Calculated properties

Formula & Symmetry & Theory & Computed energy gap at the GLLB-SC level [eV] \\
\hline
Ta2Ni3S8 & Pbam & GLLB-SC & 0.95 \\